rhombohedral ordered CdSe0.5S0.5 (11-20) (space group #160) was studied in DFT (r2SCAN), where its surface ionization potential equals 6.07 eV. orthorhombic Lu2Cu2O5 (100) (space group #33) (terminated by a half layer of O, with Cu, Lu, a half layer of O, O, 2 O, Lu, Cu, Cu, Lu, 2 O, O, 2 O, Lu, Cu, Cu, Lu, 2 O, O, 2 O, Lu, Cu, Cu, Lu, 2 O and O beneath, from the bulk band edges) was studied in hybrid DFT (HSE06), where its surface ionization potential equals 6.75 eV.